| formula | space group | functional | result |
|---|---|---|---|
| LaYScAlO6 | #146 | SevenNet-l3i5 (machine-learned potential) | unit cell volume (hexagonal axes, 30 atoms) 362.6 Å³ |
| Co4GeSi3 | #146 | MACE-MPA-0+D3(BJ) (machine-learned potential) | unit cell volume (hexagonal axes) 259.5 Å³; number of formula units Z 3 |
| Mn2VS4 | #74 | r2SCAN | unit cell volume (Z = 4) 525.6 Å³; volume per atom 18.77 Å³ |
| Rh3AuAl4 | #123 | r2SCAN+SOC | unit cell volume (8 atoms) 111.2 Å³ |
| SbS2 | Pa-3 | rev-vdW-DF2 | unit cell volume (Z = 4) 274.1 Å³; volume per atom 22.84 Å³ |
| CrTa4NbB6 | #10 | r2SCAN+rVV10 | unit cell volume 138.1 Å³; number of formula units Z 1 |
| ScNiSi | #62 | r2SCAN | unit cell volume 176.8 Å³; number of atoms in the cell 12 |
| indium(III) phosphide (InP) | - | LDA | unit cell volume (8 atoms) 199.2 Å³ |
| YAlH6 | #166 | HSE06 | unit cell volume (hexagonal axes, 24 atoms) 201.4 Å³; volume per atom 8.390 Å³ |
| TiMo | #65 | PBE | unit cell volume 63.78 Å³; number of formula units Z 2 |
| ReAlSi | #129 | r2SCAN-L | unit cell volume 81.26 Å³; number of formula units Z 2 |
| PbHgF4 | #140 | r2SCAN | unit cell volume (24 atoms) 380.6 Å³; volume per atom 15.86 Å³ |
| K2Pt(CO3)2 | #12 | r2SCAN | unit cell volume 313.1 Å³; number of atoms in the cell 22 |
| SrCaY2Au4Zn4 | #12 | HSEsol | unit cell volume 526.2 Å³; number of formula units Z 2 |
| Sc6BiSb | #187 | SevenNet-l3i5 (machine-learned potential) | unit cell volume (Z = 1) 186.2 Å³ |
| Hf2MoCoIr2Si3 | #38 | MACE-MPA-0 (machine-learned potential) | unit cell volume (Z = 2) 265.6 Å³ |
| K2Cd3SnP4 | #8 | PET-MAD-S 1.6+D3(BJ) (machine-learned potential) | unit cell volume 506.6 Å³; number of formula units Z 2 |
| Nb2Mo2SSe7 | #156 | GFN1-xTB (tight binding) | unit cell volume 221.3 Å³; number of atoms in the cell 12 |
| LiCa2Mg | #225 | PBE | unit cell volume 502.9 Å³; number of atoms in the cell 16 |
| delta-niobium mononitride | - | SCAN | unit cell volume 87.45 Å³; number of atoms in the cell 8 |
| Nb2O5 | Pbam | PET-OMat-S (machine-learned potential) | unit cell volume 256.6 Å³; number of formula units Z 2 |
| Cr4Sb2P3 | P21/m | r2SCAN+rVV10 | unit cell volume 618.8 Å³; number of formula units Z 4; volume per atom 17.19 Å³ |
| Ta6RhSn | #200 | r2SCAN | unit cell volume (Z = 1) 142.2 Å³ |
| In4PAs2Sb | #82 | r2SCAN | unit cell volume 469.4 Å³; number of formula units Z 2 |
| Zr2Ge | #139 | r2SCAN+rVV10 | unit cell volume 237.8 Å³; number of atoms in the cell 12 |
| Ta3V2BeSi3 | #62 | r2SCAN | unit cell volume (36 atoms) 508.3 Å³ |
| Ba2OSe | #59 | r2SCAN | unit cell volume (8 atoms) 237.6 Å³ |
| MoO3-II | P21/m | LDA | unit cell volume (8 atoms) 94.72 Å³; volume per atom 11.84 Å³ |
| PbZn3S4 | #215 | MS2 | unit cell volume 184.2 Å³; number of formula units Z 1 |
| Co2Ni4P3 | Amm2 | PET-OMat-S (machine-learned potential) | unit cell volume (Z = 2) 195.8 Å³ |
| Ta4Nb2Ga3C3 | #15 | r2SCAN | unit cell volume (48 atoms) 684.5 Å³; volume per atom 14.26 Å³ |
| PbTi7Si16O48 | P2 | r2SCANh | unit cell volume 842.4 Å³; number of atoms in the cell 72 |